First-principles data

Formula, Space group, Method, Result
tetragonal AuO, "P42/mmc, No. 131", r2SCAN+D4, volume of the conventional unit cell (4 atoms) 60.04 Å³
tetragonal ordered Cd0.5Zn0.5S, "P-4m2, No. 115", DFT (PBEsol), volume of the conventional unit cell (4 atoms) 88.57 Å³
LiN3, C2/m, rMS-RPBEl, volume of the conventional unit cell 96.19 Å³; number of formula units Z 2
Sr2GeO4, I4/mmm, rigid-ion Morse (force field), volume of the conventional unit cell (14 atoms) 184.0 Å³; volume per atom 13.14 Å³
EuB2OF6, P1, r2SCAN+rVV10, volume of the conventional unit cell (Z = 2) 216.4 Å³
NaRhAs, I4/mmm, r2SCAN meta-GGA, volume of the conventional unit cell 224.9 Å³; number of formula units Z 4
tetragonal Ba8Ag, "I4/mmm, No. 139", r2SCAN meta-GGA, volume of the conventional unit cell 1026 Å³; number of formula units Z 2
trigonal TaMo2, "P-3m1, No. 164", PET-MAD-S 1.6 (machine-learned potential), volume of the conventional unit cell 49.25 Å³; number of formula units Z 1; volume per atom 16.42 Å³
Ga5N2P2As, R3m, r2SCAN meta-GGA, "volume of the conventional unit cell (hexagonal axes, 30 atoms) 509.3 Å³; volume per atom 16.98 Å³"
tetragonal La2NdAg, "I4/mmm, No. 139", DFT (PBEsol), volume of the conventional unit cell 467.8 Å³; number of formula units Z 4; volume per atom 29.24 Å³
Cd2SiO4, I4/mmm, HISS, volume of the conventional unit cell (Z = 2) 143.4 Å³
Mo3Se3S2Te, P1, rVV10, volume of the conventional unit cell 196.5 Å³; number of atoms in the cell 9